Calculated properties

P2TeSe6 (R3, rhombohedral), conduction electrons by HSE06 with spin–orbit coupling => max. power factor/τ (T = 300 K) 8.9 ×10¹⁰ W/(m K² s), max. power factor/τ (T = 600 K) 14 ×10¹⁰ W/(m K² s), max. power factor/τ (T = 900 K) 17 ×10¹⁰ W/(m K² s)
Zr3GeO8 (I-42m, tetragonal), conduction electrons by HSE06 with spin–orbit coupling => max. power factor/τ (T = 300 K) 22 ×10¹⁰ W/(m K² s), max. power factor/τ (T = 600 K) 46 ×10¹⁰ W/(m K² s), max. power factor/τ (T = 900 K) 53 ×10¹⁰ W/(m K² s)
Yb4As2O (I4/mmm), electrons by r²SCAN with spin–orbit coupling (remark: The undoped crystal's own electrons and holes change the coefficient by 10 μV/K or more up to 10²⁰ per cm³ at 300 K, up to 10²¹ at 600 K and up to 10²¹ at 900 K, and the second set's often at heavier doping and lower temperature too. Those values hang on the overlap, and on giving electrons and holes the same relaxation time. r2SCAN can close a real gap) => peak thermoelectric power factor per relaxation time at room temperature for a thermopower magnitude of 100 μV/K or more 17 ×10¹⁰ W/(m K² s)
KInTe2 (I4/mcm, tetragonal), holes by HSE06 with spin–orbit coupling => max. power factor/τ (T = 300 K) 11 ×10¹⁰ W/(m K² s), max. power factor/τ (T = 600 K) 25 ×10¹⁰ W/(m K² s), max. power factor/τ (T = 900 K) 37 ×10¹⁰ W/(m K² s)
SrCaSn (Pnma, orthorhombic), holes by HSE06 with spin–orbit coupling => max. power factor/τ (T = 300 K) 4.9 ×10¹⁰ W/(m K² s), max. power factor/τ (T = 600 K) 11 ×10¹⁰ W/(m K² s), max. power factor/τ (T = 900 K) 16 ×10¹⁰ W/(m K² s)
Ge, holes by HSE06 with spin–orbit coupling => max. power factor/τ (T = 300 K) 7.4 ×10¹⁰ W/(m K² s), max. power factor/τ (T = 600 K) 26 ×10¹⁰ W/(m K² s), max. power factor/τ (T = 900 K) 53 ×10¹⁰ W/(m K² s)
Ga2MoO6 (P42/mnm, tetragonal), holes by HSE06 with spin–orbit coupling => max. power factor/τ (T = 300 K) 5.3 ×10¹⁰ W/(m K² s), max. power factor/τ (T = 600 K) 13 ×10¹⁰ W/(m K² s), max. power factor/τ (T = 900 K) 24 ×10¹⁰ W/(m K² s)
MgGe2O5 (P-1, triclinic), conduction electrons by r²SCAN with spin–orbit coupling => max. power factor/τ (T = 300 K) 2.4 ×10¹⁰ W/(m K² s), max. power factor/τ (T = 600 K) 6.6 ×10¹⁰ W/(m K² s), max. power factor/τ (T = 900 K) 12 ×10¹⁰ W/(m K² s)
SrCa3Ge2 (Pmc21), electrons by r²SCAN with spin–orbit coupling (remark: The undoped crystal's own electrons and holes change the coefficient by 10 μV/K or more up to 10¹⁸ per cm³ at 900 K, and the second set's often at heavier doping and lower temperature too. Those values hang on the gap, and on giving electrons and holes the same relaxation time. r2SCAN usually makes a gap too narrow. HSE06 gives these bands a gap of 0.81 eV) => max. power factor/τ (T = 300 K) 6.5 ×10¹⁰ W/(m K² s), max. power factor/τ (T = 600 K) 22 ×10¹⁰ W/(m K² s), max. power factor/τ (T = 900 K) 37 ×10¹⁰ W/(m K² s)
CaMoN3 (C2/m), holes by HSE06 with spin–orbit coupling => max. power factor/τ (T = 300 K) 36 ×10¹⁰ W/(m K² s), max. power factor/τ (T = 600 K) 46 ×10¹⁰ W/(m K² s), max. power factor/τ (T = 900 K) 48 ×10¹⁰ W/(m K² s)
ZrPdSn (F-43m, cubic), holes by r²SCAN with spin–orbit coupling (remark: The undoped crystal's own electrons and holes change the coefficient by 10 μV/K or more up to 10¹⁹ per cm³ at 600 K and up to 10²⁰ at 900 K, and the second set's often at heavier doping and lower temperature too. Those values, of which some even have their sign reversed, hang on the gap, and on giving electrons and holes the same relaxation time. HSE06 gives these bands a gap of 0.63 eV) => max. power factor/τ (T = 300 K) 12 ×10¹⁰ W/(m K² s), max. power factor/τ (T = 600 K) 37 ×10¹⁰ W/(m K² s), max. power factor/τ (T = 900 K) 65 ×10¹⁰ W/(m K² s)
GeTa2O6 (Cc), holes by HSE06 with spin–orbit coupling => max. power factor/τ (T = 300 K) 8.3 ×10¹⁰ W/(m K² s), max. power factor/τ (T = 600 K) 14 ×10¹⁰ W/(m K² s), max. power factor/τ (T = 900 K) 17 ×10¹⁰ W/(m K² s)
CdSiSb2 (I-42d), electrons by r²SCAN with spin–orbit coupling (remark: The undoped crystal's own electrons and holes change the coefficient by 10 μV/K or more up to 10¹⁸ per cm³ at 900 K, and the second set's often at heavier doping and lower temperature too. Those values hang on the gap, and on giving electrons and holes the same relaxation time. r2SCAN usually makes a gap too narrow. HSE06 gives these bands a gap of 0.84 eV) => peak thermoelectric power factor per relaxation time at room temperature for a thermopower magnitude of 100 μV/K or more 12 ×10¹⁰ W/(m K² s), peak thermoelectric power factor per relaxation time at 600 K for a thermopower magnitude of 100 μV/K or more 44 ×10¹⁰ W/(m K² s)
Ba2Bi2O2Se3 (C2/m, monoclinic), conduction electrons by HSE06 with spin–orbit coupling => max. power factor/τ (T = 300 K) 16 ×10¹⁰ W/(m K² s), max. power factor/τ (T = 600 K) 28 ×10¹⁰ W/(m K² s), max. power factor/τ (T = 900 K) 35 ×10¹⁰ W/(m K² s)
Sr3CaTi4O12 (C2, monoclinic), holes by r²SCAN with spin–orbit coupling => max. power factor/τ (T = 300 K) 32 ×10¹⁰ W/(m K² s), max. power factor/τ (T = 600 K) 52 ×10¹⁰ W/(m K² s), max. power factor/τ (T = 900 K) 63 ×10¹⁰ W/(m K² s)
β-LiRhO2, holes by HSE06 with spin–orbit coupling => max. power factor/τ (T = 300 K) 21 ×10¹⁰ W/(m K² s), max. power factor/τ (T = 600 K) 27 ×10¹⁰ W/(m K² s), max. power factor/τ (T = 900 K) 27 ×10¹⁰ W/(m K² s)
Nb2Rh2GaSb (I-42d, tetragonal), conduction electrons by r²SCAN with spin–orbit coupling (remark: The undoped crystal's own electrons and holes change the coefficient by 10 μV/K or more up to 10¹⁸ per cm³ at 600 K and up to 10¹⁹ at 900 K, and the second set's often at heavier doping and lower temperature too. Those values hang on the gap, and on giving electrons and holes the same relaxation time. HSE06 gives these bands a gap of 0.91 eV) => max. power factor/τ (T = 300 K) 7.2 ×10¹⁰ W/(m K² s), max. power factor/τ (T = 600 K) 19 ×10¹⁰ W/(m K² s), max. power factor/τ (T = 900 K) 30 ×10¹⁰ W/(m K² s)
BiSbF8 (P21/m, monoclinic), holes by HSE06 with spin–orbit coupling => max. power factor/τ (T = 300 K) 9.7 ×10¹⁰ W/(m K² s), max. power factor/τ (T = 600 K) 17 ×10¹⁰ W/(m K² s), max. power factor/τ (T = 900 K) 21 ×10¹⁰ W/(m K² s)
I-Cu2WS4, holes by r²SCAN with spin–orbit coupling => max. power factor/τ (T = 300 K) 17 ×10¹⁰ W/(m K² s), max. power factor/τ (T = 600 K) 37 ×10¹⁰ W/(m K² s), max. power factor/τ (T = 900 K) 51 ×10¹⁰ W/(m K² s)
Ba2ZrTiN4 (P4mm, tetragonal), holes by HSE06 with spin–orbit coupling => max. power factor/τ (T = 300 K) 26 ×10¹⁰ W/(m K² s), max. power factor/τ (T = 600 K) 64 ×10¹⁰ W/(m K² s), max. power factor/τ (T = 900 K) 96 ×10¹⁰ W/(m K² s)
VO(AsO4) (Pnma, orthorhombic), holes by r²SCAN with spin–orbit coupling => max. power factor/τ (T = 300 K) 13 ×10¹⁰ W/(m K² s), max. power factor/τ (T = 600 K) 23 ×10¹⁰ W/(m K² s), max. power factor/τ (T = 900 K) 28 ×10¹⁰ W/(m K² s)
AuIrSe2 (R-3m, rhombohedral), holes by r²SCAN with spin–orbit coupling (remark: The undoped crystal's own electrons and holes change the coefficient by 10 μV/K or more up to 10¹⁸ per cm³ at 600 K and up to 10¹⁹ at 900 K, and the second set's often at heavier doping and lower temperature too. Those values, of which some even have their sign reversed, hang on the gap, and on giving electrons and holes the same relaxation time. r2SCAN usually makes a gap too narrow. HSE06 gives these bands a gap of 1.40 eV) => max. power factor/τ (T = 300 K) 16 ×10¹⁰ W/(m K² s), max. power factor/τ (T = 600 K) 32 ×10¹⁰ W/(m K² s), max. power factor/τ (T = 900 K) 49 ×10¹⁰ W/(m K² s)
YCuS2 (P212121), electrons by r²SCAN with spin–orbit coupling => peak thermoelectric power factor per relaxation time at room temperature for a thermopower magnitude of 100 μV/K or more 3.5 ×10¹⁰ W/(m K² s)
Ga2AlAsTe3 (Cm, monoclinic), holes by HSE06 with spin–orbit coupling => max. power factor/τ (T = 300 K) 8.2 ×10¹⁰ W/(m K² s), max. power factor/τ (T = 600 K) 19 ×10¹⁰ W/(m K² s), max. power factor/τ (T = 900 K) 28 ×10¹⁰ W/(m K² s)